First-principles data

HSE06 run on Cu1 Li1 Ni4 in No. 10 (remark: doubtful) finished: cell volume V (6 atoms) = 69.07 Å³, volume per atom = 11.51 Å³
r2SCAN run on Lu1 N4 Sc3 in No. 221 finished: cell volume V (8 atoms) = 95.04 Å³